cubic MgCrF<sub>3</sub> (#221) by r2SCAN -> unit cell volume (Z = 1) 59.95 Å³, volume per atom 11.99 Å³